Task: estimate the G0W0 from r²SCAN result for trigonal Al3 Au2 [No. 164].
Answer: excited-electron lifetime at 2 eV from one-shot GW 14.0 fs, inelastic mean free path of electrons at 2 eV from one-shot GW 13.8 nm, inelastic mean free path of electrons at 5 eV from one-shot GW 2.62 nm, G0W0 quasiparticle lifetime of holes 2 eV below the Fermi level 14.3 fs and inelastic mean free path (IMFP) of 2 eV holes from G₀W₀ 14.9 nm

Q: What does G0W0 from r²SCAN give for orthorhombic Ga4 Ir1 Sr1 [No. 51]?
A: The excited-electron lifetime at 2 eV from one-shot GW is 13.7 fs, the inelastic mean free path of electrons at 2 eV from one-shot GW is 5.9 nm, the inelastic mean free path of electrons at 5 eV from one-shot GW is 1.3 nm, the G0W0 quasiparticle lifetime of holes 2 eV below the Fermi level is 7.0 fs and the inelastic mean free path (IMFP) of 2 eV holes from G₀W₀ is 2.0 nm.